formula	symmetry	case	theory	tensile surface stress averaged over directions [N/m]
FePd₇ (101) surface	I4/mmm	outermost layer half a layer of Fe, subsurface Pd	r2SCAN	1.6
Co3C	Pnma	(010) surface, ending in Co over CoC	r2SCAN	1.2
HfAu₄Zn (001) surface	C2/m	outermost layer half a layer of Zn, subsurface Au	r2SCAN	0.9
Ca4InO5	I4/m	(310) surface, ending in Ca4InO5 over Ca4InO5	r2SCAN	3.0
Gd₆BiO₁₂ (145̄0) surface	R3̄	outermost layer 2 O, subsurface Gd₆BiO₈	r2SCAN	0.8
Fe₂Pd₃Au (100) surface	P4/mmm	outermost layer half a layer of Pd, subsurface Fe₂Au	r2SCAN	1.2
NbPtGe (210) surface	Pnma	outermost layer Ge, subsurface Nb	r2SCAN	3.2
PbTi₃O₇ (001) surface	P2₁/m	outermost layer O, subsurface O and Ti	r2SCAN	3.5
La₆PS₅ (101̄) surface	C2/m	outermost layer La₆PS₅, subsurface La₆PS₅	r2SCAN+rVV10	1.2
ZrCo₄Zn (110) surface	F4̄3m	outermost layer half a layer of Co, subsurface ZrCo₂Zn	r2SCAN	2.2
Ir₃Se₈ (022̄1) surface	R3̄	outermost layer 3 Se, subsurface Se	r2SCAN	2.0
B32 NaIn (100) surface	-	outermost layer half a layer of NaIn, subsurface NaIn	r2SCAN	0.7
AuCrTe₄ (001) surface	P2/m	outermost layer half a layer of Te, subsurface half a layer of Au, half a layer of Te and Te	r2SCAN+rVV10	0.3
MnCuAs (001) surface	Pnma	outermost layer Mn, subsurface As	r2SCAN	-0.1
ZrSn2	Fddd	(010) surface, ending in Sn over Zr	r2SCAN	0.7
ScTaRu₂ (001) surface	P4/mmm	outermost layer half a layer of Sc, subsurface Ru	r2SCAN	4.0
TiPd₆In (101) surface	P4/mmm	outermost layer half a layer of PdIn, subsurface 2 Pd	r2SCAN	1.5
beta-Y₅Mg₂₄ (110) surface	-	outermost layer 2 Mg, subsurface YMg₂	r2SCAN	0.3
L12 PdCu₃ (111) surface	Pm3̄m	outermost layer PdCu₃, subsurface PdCu₃	r2SCAN	1.7
RuSb (101) surface	Pnma	outermost layer Sb, subsurface Ru₂Sb	r2SCAN	2.4
Sc₄GeTe₄ (312̄) surface	C2/m	outermost layer Sc, subsurface Sc₂GeTe₄	r2SCAN+rVV10	1.0
EuCu4Al8	I4/mmm	(110) surface, ending in half a plane of EuCu2 over 2 Al	r2SCAN	1.3
BaYCuS3	Cmcm	(130) surface, ending in Cu over Ba	r2SCAN	0.8
CsScCl3	P63/mmc	(21-30) surface, ending in half a plane of Cl over Cl (out of CsCl), Cs (out of CsCl), half a plane of Cl and 2 Sc	r2SCAN+rVV10	-0.1
La₂ZrS₅ (100) surface	Pnma	outermost layer ZrS, subsurface 2 S	r2SCAN	-0.8
ZrVSi	P4/nmm	(001) surface, ending in Zr over Si	r2SCAN	-0.4
LaCo₄B₄ (130) surface	P4₂/n	outermost layer B, subsurface CoB	r2SCAN	1.2
MgIn₂N₂ (101̄1) surface	R3̄m	outermost layer In, subsurface N	r2SCAN	1.1
MnCu₃ (111) surface	Pm3̄m	outermost layer MnCu₃, subsurface MnCu₃	r2SCAN	1.5
Ag₆ZrF₁₂ (101̄1) surface	R3̄	outermost layer F, subsurface AgF	r2SCAN	-0.2
Ba₄Ti₃O₁₀ (120) surface	Fmm2	outermost layer half a layer of O, subsurface BaO, Ti, half a layer of O, BaO, 2 O, Ti, half a layer of O and BaO	r2SCAN	-0.4
Ba2Fe2N3	Cmce	(110) surface, ending in half a plane of N over Ba	r2SCAN	-1.0